First-principles data

r2SCAN shifted to the HSE06 gap + SOC gives C2Na2Pt (P-3m1) a calculated onset above band gap of 0.15 eV, an onset of direct absorption at 10 per μm of 1.25 eV and an efficiency of an ideal solar cell 0.5 μm thick by direct absorption of 18.5 %.